r2SCAN+rVV10 run on Y4GeAsTe2 (P2/m) finished: energy above the ground-state hull = 0.0 meV atom⁻¹, crystal binding energy relative to isolated atoms = 5.31 eV per atom, total density of states (TDOS) at EF = 0.26 per eV per atom, γ_bare = 4.88 mJ/(mol K²), crystallographic density Dx = 5.83 g/cc, E_form (SOC) = -1.618 eV per atom
r²SCAN run on Mg6Zn2Sn (Immm, #71) finished: energy above the ground-state hull = 73 meV atom⁻¹, crystal binding energy relative to isolated atoms = 1.90 eV per atom, total density of states (TDOS) at EF = 0.36 per eV per atom, γ_bare = 7.65 mJ/(mol K²), crystallographic density Dx = 3.48 g/cc, E_form (SOC) = -0.069 eV per atom